Crystal, Symmetry, Functional, Result, experiment
D022 hafnium trialuminide (HfAl3), "I4/mmm, No. 139", r²SCAN, distance to the convex hull 14 meV/atom; cohesive energy E_c 4.71 eV per atom; density of states at the Fermi energy 0.29 per eV per atom; γ_band 2.72 mJ/(mol K²); density ρ 6.33 g/cm³; formation energy with SOC -0.426 eV per atom, -
Sc4AgGa2Al, R-3m, r²SCAN, distance to the convex hull 52 meV/atom; cohesive energy E_c 4.04 eV per atom; density of states at the Fermi energy 0.70 per eV per atom; γ_band 13.28 mJ/(mol K²); density ρ 4.91 g/cm³, -
CuAg4Au5, "P4/mmm, No. 123", r²SCAN, distance to the convex hull 0.0 meV/atom; cohesive energy E_c 3.32 eV per atom; density of states at the Fermi energy 0.26 per eV per atom; γ_band 6.2 mJ/(mol K²); density ρ 14.63 g/cm³; formation energy with SOC -0.078 eV per atom, -
Hf2PtAl2, P4/mbm, r²SCAN, distance to the convex hull 59 meV/atom; cohesive energy E_c 5.92 eV per atom; density of states at the Fermi energy 0.32 per eV per atom; γ_band 3.80 mJ/(mol K²); density ρ 11.35 g/cm³; formation energy with SOC -0.802 eV per atom, -
Ba2MgAu7, P-4m2, r²SCAN, distance to the convex hull 82 meV/atom; cohesive energy E_c 3.55 eV per atom; density of states at the Fermi energy 0.43 per eV per atom; γ_band 10.0 mJ/(mol K²); density ρ 11.46 g/cm³; formation energy with SOC -0.566 eV per atom, -
Hf4C2BiS, "P-6m2, No. 187", r²SCAN, distance to the convex hull 17 meV/atom; cohesive energy E_c 6.81 eV per atom; density of states at the Fermi energy 0.28 per eV per atom; γ_band 5.36 mJ/(mol K²); density ρ 12.33 g/cm³; formation energy with SOC -1.063 eV per atom, -
VWSb, I4/mmm, r²SCAN+rVV10, distance to the convex hull 147 meV/atom; cohesive energy E_c 5.41 eV per atom; density of states at the Fermi energy 0.39 per eV per atom; γ_band 2.79 mJ/(mol K²); density ρ 10.31 g/cm³; formation energy with SOC -0.028 eV per atom, -
Zr2Fe12As7, Pm, r²SCAN, distance to the convex hull 76 meV/atom; cohesive energy E_c 4.40 eV per atom; density of states at the Fermi energy 0.44 per eV per atom; γ_band 21.6 mJ/(mol K²); density ρ 7.65 g/cm³, -
Sr3Ag4Sb4, "Immm, No. 71", r²SCAN+rVV10, distance to the convex hull 7 meV/atom; cohesive energy E_c 3.40 eV per atom; density of states at the Fermi energy 0.15 per eV per atom; γ_band 3.8 mJ/(mol K²); density ρ 6.88 g/cm³; formation energy with SOC -0.706 eV per atom, -
Ba2MgAu4Ga3, P-4m2, r²SCAN, distance to the convex hull 34 meV/atom; cohesive energy E_c 3.43 eV per atom; density of states at the Fermi energy 0.68 per eV per atom; γ_band 16.0 mJ/(mol K²); density ρ 9.23 g/cm³; formation energy with SOC -0.643 eV per atom, -
Sr6CaY2Cu6Ga3O21, "Cc, No. 9", r²SCAN, distance to the convex hull 3 meV/atom; cohesive energy E_c 5.18 eV per atom; density of states at the Fermi energy 0.09 per eV per atom; γ_band 8.2 mJ/(mol K²); density ρ 5.54 g/cm³, -
NbMo2Ge6, "C222, No. 21", r²SCAN, distance to the convex hull 70 meV/atom; cohesive energy E_c 4.69 eV per atom; density of states at the Fermi energy 0.39 per eV per atom; γ_band 8.28 mJ/(mol K²); density ρ 8.63 g/cm³, -
RhIrZnAl, "F-43m, No. 216", r²SCAN, distance to the convex hull 4 meV/atom; cohesive energy E_c 5.18 eV per atom; density of states at the Fermi energy 0.24 per eV per atom; γ_band 2.24 mJ/(mol K²); density ρ 12.07 g/cm³; formation energy with SOC -0.756 eV per atom, -
NaYB12, "Fm-3m, No. 225", r²SCAN, distance to the convex hull 0.0 meV/atom; cohesive energy E_c 6.03 eV per atom; density of states at the Fermi energy 0.04 per eV per atom; γ_band 1.4 mJ/(mol K²); density ρ 2.87 g/cm³, -
Gd3In, Pm-3m, r²SCAN, distance to the convex hull 0.0 meV/atom; cohesive energy E_c 4.00 eV per atom; density of states at the Fermi energy 0.73 per eV per atom; γ_band 6.92 mJ/(mol K²); density ρ 8.35 g/cm³, -
Ba2Ir2In3, "C2/m, No. 12", r²SCAN, distance to the convex hull 63 meV/atom; cohesive energy E_c 4.09 eV per atom; density of states at the Fermi energy 0.40 per eV per atom; γ_band 6.65 mJ/(mol K²); density ρ 9.06 g/cm³; formation energy with SOC -0.432 eV per atom, -
HfZrCo2, "Fm-3m, No. 225", r²SCAN, distance to the convex hull 3 meV/atom; cohesive energy E_c 5.74 eV per atom; density of states at the Fermi energy 0.46 per eV per atom; γ_band 4.32 mJ/(mol K²); density ρ 9.92 g/cm³; formation energy with SOC -0.368 eV per atom, -
Fe3Ni6Al, "P21/m, No. 11", r²SCAN, distance to the convex hull 30 meV/atom; cohesive energy E_c 4.75 eV per atom; density of states at the Fermi energy 0.58 per eV per atom; γ_band 13.6 mJ/(mol K²); density ρ 8.13 g/cm³, -
SrPdZn2, "R-3m, No. 166", r²SCAN, distance to the convex hull 17 meV/atom; cohesive energy E_c 2.68 eV per atom; density of states at the Fermi energy 0.45 per eV per atom; γ_band 4.24 mJ/(mol K²); density ρ 6.05 g/cm³, -
U2ScB6C3, "P6/mmm, No. 191", r²SCAN, distance to the convex hull 0.0 meV/atom; cohesive energy E_c 6.84 eV per atom; density of states at the Fermi energy 0.42 per eV per atom; γ_band 11.9 mJ/(mol K²); density ρ 8.16 g/cm³; formation energy with SOC -0.603 eV per atom, -
Hf4AuSnN2, P-6m2, r²SCAN, distance to the convex hull 70 meV/atom; cohesive energy E_c 6.36 eV per atom; density of states at the Fermi energy 0.34 per eV per atom; γ_band 6.40 mJ/(mol K²); density ρ 13.54 g/cm³; formation energy with SOC -1.157 eV per atom, -
Sc5AuIn4, "P4/mmm, No. 123", r²SCAN, distance to the convex hull 23 meV/atom; cohesive energy E_c 3.92 eV per atom; density of states at the Fermi energy 0.65 per eV per atom; γ_band 15.3 mJ/(mol K²); density ρ 6.70 g/cm³; formation energy with SOC -0.610 eV per atom, -
Sr2PdIn3, "Cm, No. 8", r²SCAN, distance to the convex hull 23 meV/atom; cohesive energy E_c 3.13 eV per atom; density of states at the Fermi energy 0.31 per eV per atom; γ_band 4.38 mJ/(mol K²); density ρ 6.26 g/cm³, -
LaMn4Ge6, Cm, r²SCAN, distance to the convex hull 189 meV/atom; cohesive energy E_c 3.81 eV per atom; density of states at the Fermi energy 0.35 per eV per atom; γ_band 9.0 mJ/(mol K²); density ρ 6.56 g/cm³, -
Ca2Cu3Ga, P63/mmc, r²SCAN, distance to the convex hull 38 meV/atom; cohesive energy E_c 3.34 eV per atom; density of states at the Fermi energy 0.44 per eV per atom; γ_band 6.24 mJ/(mol K²); density ρ 5.33 g/cm³, -
Sr2Pd6BiP, "Pmmn, No. 59", r²SCAN, distance to the convex hull 37 meV/atom; cohesive energy E_c 4.06 eV per atom; density of states at the Fermi energy 0.27 per eV per atom; γ_band 6.3 mJ/(mol K²); density ρ 8.19 g/cm³; formation energy with SOC -0.664 eV per atom, -
1T-palladium diselenide (PdSe2), -, r²SCAN+rVV10, distance to the convex hull 0.0 meV/atom; cohesive energy E_c 3.61 eV per atom; density of states at the Fermi energy 0.39 per eV per atom; γ_band 2.79 mJ/(mol K²); density ρ 7.36 g/cm³, "PdSe2 (distorted pyrite-type orthorhombic, Pbca): density 6.77 g/cm³"
Cu3Pd4O12, "Im-3, No. 204", r²SCAN, distance to the convex hull 69 meV/atom; cohesive energy E_c 3.74 eV per atom; density of states at the Fermi energy 0.38 per eV per atom; γ_band 17.3 mJ/(mol K²); density ρ 6.68 g/cm³, -
Y2PtZn, "P21/m, No. 11", r²SCAN, distance to the convex hull 0.0 meV/atom; cohesive energy E_c 4.73 eV per atom; density of states at the Fermi energy 0.74 per eV per atom; γ_band 7.04 mJ/(mol K²); density ρ 8.04 g/cm³; formation energy with SOC -0.879 eV per atom, -
jacutingaite (HgPt2Se3), -, r²SCAN, distance to the convex hull 0.0 meV/atom; cohesive energy E_c 3.67 eV per atom; density of states at the Fermi energy 0.12 per eV per atom; γ_band 1.62 mJ/(mol K²); density ρ 10.64 g/cm³; formation energy with SOC -0.416 eV per atom, "density 10.9 g/cm³ (jacutingaite, synthetic)"
Pd8AuGa2, "C2/m, No. 12", r²SCAN, distance to the convex hull 8 meV/atom; cohesive energy E_c 4.19 eV per atom; density of states at the Fermi energy 0.46 per eV per atom; γ_band 11.8 mJ/(mol K²); density ρ 11.95 g/cm³; formation energy with SOC -0.384 eV per atom, -
ScGa4, "Imma, No. 74", r²SCAN, distance to the convex hull 69 meV/atom; cohesive energy E_c 3.42 eV per atom; density of states at the Fermi energy 0.29 per eV per atom; γ_band 3.40 mJ/(mol K²); density ρ 6.27 g/cm³, -